Simulation summary

compound & symmetry & method & reflectance at 450 nm [%] & reflectance at 550 nm [%] & reflectance at 633 nm [%] & reflectance at 650 nm [%] \\
\hline
PdCu3 & I4/mmm & r2SCAN & 55 & 61 & 65 & 66 \\
La3U2Tc4 & C2/m & r2SCAN & 55 & 55 & 58 & 59 \\
Ag3Pd3Te8 & R-3m & r²SCAN+rVV10 & 50 & 51 & 51 & 52 \\
K4NaU3O12 & Im-3m & r2SCAN & 16 & 15 & 12 & 12 \\
SrIr2In9 & P6/mmm & r2SCAN & 60 & 62 & 62 & 63 \\
Pd6AgZn2 & Fmmm & r2SCAN & 53 & 59 & 61 & 62 \\
HfRhPd2 & P4/mmm & r2SCAN & 59 & 56 & 50 & 49 \\
CrMnRuSb & F-43m & r2SCAN & 47 & 49 & 47 & 47 \\
Fe2AlGe & Fm-3m & r2SCAN & 46 & 50 & 51 & 50 \\
Sc2CoNiAl & Imm2 & r2SCAN & 51 & 57 & 55 & 55 \\
La4Sb2N2Se & C2/m & r²SCAN+rVV10 & 34 & 32 & 29 & 29 \\
IrGaGe & F-43m & r2SCAN & 54 & 44 & 57 & 63 \\
YRh4Sn3 & R-3m & r2SCAN & 46 & 44 & 44 & 45 \\
LaYSbTe & R3m & r²SCAN+rVV10 & 33 & 30 & 26 & 26 \\
Ba2Pd5B4 & C2/m & r2SCAN & 46 & 43 & 43 & 43 \\
Y2Au4Zn3Al & P-4m2 & r2SCAN & 41 & 65 & 72 & 73 \\